Simulation summary

Bi3ScSe6 (P2_1/m)
functional: strained cells' levels (r2SCAN, without spin-orbit coupling)
holes' deformation potential: 1.4 eV

Pnma Ca2GeO4(101) on C2/c Y2GeO5(10-1)
functional: r2SCAN+rVV10
work of separation: 1.67 J/m²
shortest distance across: 2.17 Å
interface dipole: -3.23 eV

Al4Co5Ge (P4/mmm)
functional: BEEF-vdW
volume: 12 Å³ per atom

AgAuCdGeTe4 (I-4)
functional: r2SCAN meta-GGA
lowest optical phonon at the zone centre (negative if imaginary): 15.16 cm⁻¹

As3Ga5N2 (R3m)
functional: PET-OMat-S (machine-learned potential)
volume: 19 Å³ per atom

CrP4 (C2/c)
functional: B3LYP
calculated band gap: 1.4 eV

Ag6As4Cd3S3Se9 (R3)
functional: r2SCAN meta-GGA
formation energy: -0.3 eV per atom

InMgPt (P6_3/mmc)
functional: r2SCAN meta-GGA
density: 10.05 g/cm³
energy above competing phases: 70 meV/atom
cohesive energy: 3.88 eV/atom
states at Fermi level: 0.29 per eV per atom

CuN6O12PbTl2 (Fmmm)
functional: r2SCAN+U
electrons per atom (filled shells, O 2p): 4.3
band centre from the valence band top (filled shells, O 2p): -4.84 eV

MoPd6Al (P4/mmm)
functional: r2SCAN meta-GGA
mean Bader charge (Mo): 1.05 e
mean Bader charge (Pd): -0.45 e
mean Bader charge (Al): 1.63 e

Y2Ti2Ge2N (I4/mmm)
functional: r2SCAN meta-GGA
electrons per atom (filled shells, Ge 4p): 3.3
band centre from the Fermi level (filled shells, Ge 4p): -2.67 eV
electrons per atom (filled shells, N 2p): 4.2
band centre from the Fermi level (filled shells, N 2p): -5.01 eV

C8H9BrF3NO (P1)
functional: r2SCAN+rVV10
bulk over shear modulus: 1.84
longitudinal sound speed: 3.37 km/s
transverse sound speed: 1.89 km/s
mean sound speed: 2.11 km/s
Debye temperature: 291 K
minimum lattice thermal conductivity: 0.86 W/(m K)